compound & symmetry & functional & remark & result \\
\hline
Al$_2$O$_3$/crystalline OsW interface, interfacial oxygen 2 nm⁻² & - & r2SCAN meta-GGA & a learned potential made the glass; this method failed its lab check & effective workfunction Φ$_{eff}$ 4.842 eV \\
Y$_2$NiAg & Amm2 & MACE-MPA-0 (machine-learned potential) & - & softest optical mode frequency at q = 0 (negative if unstable) 86.64 cm⁻¹ \\